## monoclinic O₅SeU (space group P2₁/m, no. 11), 2D sheet, 2-layer slab
r2SCAN+D3(BJ) results
cleavage energy E_cl: 0.44 J/m²

## low-temperature chromic iodide, 2D sheet, 1 monolayer
r2SCAN+rVV10 results
cleavage energy E_cl: 0.22 J/m²

## orthorhombic AgHS (space group Aem2, no. 39), 2D sheet, 4-layer slab
PET-OMAD-S+D3(BJ) (machine-learned potential) results
cleavage energy E_cl: 0.40 J/m²

## Sn4PtS10 (space group C2/m), sheet, 2 layers
SevenNet-0+D3(BJ) (machine-learned potential) results
cleavage energy E_cl: 0.33 J/m²

## trigonal Co₂NiTe₆ (space group P-31m, no. 162), 2D sheet, 2-layer slab
rVV10 results
cleavage energy E_cl: 0.71 J/m²